MgSc2Te4 (Fd-3m) was studied in r2SCAN+rVV10, where its magnesium phonon band centre equals 225 cm-1, its scandium phonon band centre equals 182 cm-1 and its tellurium phonon band centre equals 98 cm-1.